Computed values

tetragonal cesium lead tribromide was studied in HSE06, where its theoretical band gap Eg equals 2.37 eV. Eu3TiO6 (Cmc21) was studied in HSE06, where its theoretical band gap Eg equals 0.00 eV. C18H15BrF3NO (P1, triclinic) was studied in HSE06, where its theoretical band gap Eg equals 4.53 eV. Within HSE06, Lu2O3 (Ia-3) is found to have a theoretical band gap Eg of 5.36 eV. Experimentally, Lu2O3 (Ia-3) has a band gap of 5.5 eV. Within LDA, Hf1 Ir2 Si2 (I4/mmm, tetragonal) (same cell size and shape as HfNi2Si2) is found to have a theoretical band gap Eg of 0.00 eV. Within r2SCAN, Al5PAsSb3 (Imm2) (at 1 GPa) is found to have a theoretical band gap Eg of 1.25 eV. Within r2SCAN+rVV10, Ag1 Ta1 Te4 (P-1, triclinic) is found to have a theoretical band gap Eg of 0.00 eV. Within r2SCAN+rVV10, S2 Sb3 Te2 (C2/m, monoclinic) is found to have a theoretical band gap Eg of 0.00 eV. Within r2SCAN, ZrNbC2 (P-3m1) is found to have a theoretical band gap Eg of 0.00 eV. Within HSE12s, Cs2 F4 In1 Rb1 (P2/m, monoclinic) is found to have a theoretical band gap Eg of 4.16 eV. Ce1 Cl2 Ge1 Y1 (P3m1, trigonal) was studied in HSE06, where its theoretical band gap Eg equals 0.54 eV. Fe2 O11 Te4 (P21/c, monoclinic) was studied in HSE06, where its theoretical band gap Eg equals 3.40 eV.